Simulation summary

compound & symmetry & system & experiment & theory & remark & result \\
\hline
cubic CdSe(100)/orthorhombic BaTiO3(100) interface & - & - & - & r2SCAN+rVV10 & - & ideal work of separation 0.62 J m-2; shortest interatomic distance across the interface 2.25 Å; interface dipole 0.78 eV \\
La4Si2O7S3 & I41/amd & neutral La vacancy, site 16h at 0 0.01 0.34, La-rich & - & DFT-r2SCAN & - & energy of formation with atoms fixed at their unrelaxed positions 12.03 eV; change in total magnetic moment 1 μB \\
TiBi4 & #72 & - & - & r2SCAN+rVV10 & - & avg. Bader charge (Ti) 0.99 e; avg. Bader charge (Bi) -0.25 e \\
silicon-antimony-tellurium glass (15 at.% Si, 48 at.% Sb and 37 at.% Te) & - & - & - & r2SCAN+rVV10 & a learned potential made the glass & dens. 5.482 g/cm^3; modulus of elasticity 25.012 GPa; mean coordination number 2.890; mean bond distance 2.772 Å; energy of formation 0.071 eV/atom \\
Ti3VRh12 & P4/mmm & - & - & DFT-r2SCAN & - & ρλ product along the least favorable axis 9.92 ×10⁻¹⁶ Ω m² \\
IrGa2 & #62 & - & - & DFT-r2SCAN & - & density of states at the Fermi level 0.19 per eV per atom \\
Mg3O2S & #12 & - & - & r2SCAN+rVV10 & - & crystallographic density Dx 2.85 g/cm^3; energy above the lowest-energy combination of other phases 79 meV per atom; E_coh per atom 4.88 eV/atom \\
Ta5W3 & #123 & - & - & DFT-r2SCAN & - & modulus of rigidity (G) 65.2 GPa; modulus of elasticity 179 GPa; Poisson ratio 0.37; crystallographic density Dx 17.7 g/cm^3; bulk modulus (K) 239 GPa; universal elastic anisotropy index 0.27 \\
Zr3TaC4 & Cmmm & - & - & DFT-r2SCAN & metallic, and in good metals electrons carry most of the heat & electronic thermal conductivity LσT at 300 K (Wiedemann–Franz) 44 W/(m K); bulk-to-shear modulus ratio 1.31; longitudinal sound velocity 7.89 km/s; sound velocity vT (shear mode) 4.86 km/s; average sound speed v_avg 5.36 km/s; Debye temp. 688 K; minimum lattice thermal conductivity 1.8 W/(m K) \\
A15 Mo3Ge & Pm-3n & - & formation enthalpy -21 kJ/mol, or -0.0544 eV/atom & DFT (LDA) & - & heat of formation -0.21 eV/atom \\
SnTeS4 & #10 & freestanding sheet, 2 layers & - & r2SCAN+D3(BJ) & - & surface electron affinity 5.14 eV \\
Ti2InN MAX phase & - & at 300 K & - & DFT-r2SCAN & - & median speed of heat-carrying phonons along the highest-κ direction 2.1 km/s; median lifetime of heat-carrying phonons along the direction of highest thermal conductivity 12 ps \\